Computed values

When the (100) face of ordered Ta₀.₅Nb₂.₅Sb in #115 (terminated by half a layer of Nb over TaNbSb and, on the other side, terminated by half a layer of Nb over Nb₂Sb) is calculated with DFT (r2SCAN), the mean E_surf is 2.19 J/m^2 and the half the trace of the mean surface stress tensor (tensile positive) is 2.4 N/m.
When the (0001) face of Al₄V₂O₉ in #165 (terminated by V over 3 O and, on the other side, terminated by Al over 3 O and Al) is calculated with r2SCAN+U, the mean E_surf is 1.60 J/m^2 and the half the trace of the mean surface stress tensor (tensile positive) is -2.2 N/m.